DFT results

According to MACE-MPA-0 (machine-learned potential), Li2PbGeTeS2Se (#8) has a formation enthalpy of -0.7 eV atom⁻¹. According to r2SCAN + SOC, KAg2SbS4 (#121) (remark: The undoped crystal's own electrons and holes change the coefficient by 10 μV/K or more up to 10¹⁹ per cm³ at 900 K, and the second set's often at heavier doping and lower temperature too. Those values hang on the gap, and on giving electrons and holes the same relaxation time. r2SCAN usually makes a gap too narrow. HSE06 gives these bands a gap of 1.28 eV) has an intrinsic Seebeck coefficient at 300 K of -386 μV K⁻¹, an intrinsic Seebeck coefficient at 600 K of -205 μV K⁻¹ and an intrinsic Seebeck coefficient at 900 K of -139 μV K⁻¹. At the r²SCAN level, double perovskite Ba2MgUO6 shows a NN U–O separation of 2.08 Å, a NN Mg–O separation of 2.11 Å and a NN Ba–O separation of 2.97 Å. At the HSE level, Cr at the Ga position in wurtzite gallium nitride (#186) shows an E(1+/0) - E_VBM of 2.07 eV, an E_CBM - E(1+/0) of 1.13 eV, an E(0/1-) - E_VBM of 3.05 eV and an E_CBM - E(0/1-) of 0.15 eV. At the HSE06 + SOC level, holes in CaZnOSe (P63mc) shows a Seebeck coefficient S at T = 300 K and doping concentration 1e+18 cm⁻³ of 441 μV K⁻¹, a Seebeck coefficient S at T = 300 K and doping concentration 1e+19 cm⁻³ of 250 μV K⁻¹, a Seebeck coefficient S at T = 300 K and doping concentration 1e+20 cm⁻³ of 102 μV K⁻¹ and a Seebeck coefficient S at T = 300 K and doping concentration 1e+21 cm⁻³ of 44 μV K⁻¹. According to r2SCAN with HSE06 band edges, a Sn-site vacancy in Sr2Sn (#62) (remark: further charges may be stable) has a zero-phonon line (ZPL) for hole capture at q = +1 of 0.31 eV, a relaxation energy E_rel (hole capture, initial charge +1) of 0.19 eV, a mean phonon energy ħω for hole capture at q = +1 of 14 meV, a Huang–Rhys factor S (lower bound, hole capture, q = +1) of 13.1 and a ΔEb (classical, nonradiative hole capture, q = +1) of 0.02 eV. According to r2SCAN+rVV10, K3Sc2CrSe6 (#12) has an effective density of states in the valence band at 300 K of 2.5e+19 cm⁻³, a splitting between the top valence band and the next same-spin band of 0.00 eV and an absolute VBM↑–VBM↓ separation of 0.04 eV. At the HSE level, Mo2SeS3 (#156) shows a calculated lowest direct bandgap of 1.62 eV. At the r2SCAN + SOC level, electrons as charge carriers in Sn3S4 (#166) (remark: The undoped crystal's own electrons and holes change the coefficient by 10 μV/K or more up to 10²¹ per cm³ at 300 K, up to 10²¹ at 600 K and up to 10²¹ at 900 K, and the second set's often at heavier doping and lower temperature too. Those values, of which some even have their sign reversed, hang on the overlap, and on giving electrons and holes the same relaxation time. r2SCAN can close a real gap. HSE06 gives these bands no gap) shows a (S²σ/τ)_max at T = 300 K of 0.71 ×10¹⁰ W/(m K² s) and a (S²σ/τ)_max at T = 600 K of 0.33 ×10¹⁰ W/(m K² s). At the HSE06 + SOC level, electrons as charge carriers in Zr2NiRuSb2 (#122) shows a (S²σ/τ)_max at T = 300 K of 6.5 ×10¹⁰ W/(m K² s), a (S²σ/τ)_max at T = 600 K of 18 ×10¹⁰ W/(m K² s) and a (S²σ/τ)_max at T = 900 K of 32 ×10¹⁰ W/(m K² s). At the r2SCAN+rVV10 level, ML tin monoxide supported on zirconium silicon selenide shows an unrelaxed W_sep of 0.420 J/m2, a vertical separation dz at the interface of 3.10 Å, a contact work function of 4.91 eV and a VL shift on addition of the two-dimensional layer of -0.464 eV. According to r²SCAN, AgGaI4 (#82) (3 GPa) has a wavenumber of the lowest-lying optical phonon at the Brillouin zone centre (negative if imaginary) of 38.44 1/cm, a one-third of the trace of the high-frequency dielectric tensor of 4.882, a static refractive index n(0) averaged over directions of 2.209 and a refractive index difference ne − no of 0.025.